First-principles data

Q: What does the study of a defect in DD-RSH-CAM (in r2SCAN+rVV10's lattice) give for silver on the aluminum site in CuAu-ordered InAlAs$_{2}$?
A: The defect acceptor level above the VBM (DD-RSH-CAM) is 0.47 eV and the distance of the deepest charge transition level from the closer band edge, calculated with DD-RSH-CAM is 0.78 eV.